{"compound": "BaCu2(PO4)2", "space_group": "P-1", "method": "r2SCAN", "remark": "without LO-TO splitting", "highest phonon wavenumber at q = 0 (without LO–TO splitting) [cm^-1]": 1160}
{"compound": "LiTcO4·3H2O", "space_group": "P6_3mc", "method": "r²SCAN+rVV10", "remark": "without LO-TO splitting", "highest phonon wavenumber at q = 0 (without LO–TO splitting) [cm^-1]": 3618}
{"compound": "SrAu2InSn", "space_group": "Imm2", "method": "r2SCAN", "remark": "without LO-TO splitting", "highest phonon wavenumber at q = 0 (without LO–TO splitting) [cm^-1]": 176}
{"compound": "Mo2WAl", "space_group": "Fm-3m", "method": "PBEsol", "remark": "without LO-TO splitting", "highest phonon wavenumber at q = 0 (without LO–TO splitting) [cm^-1]": 325}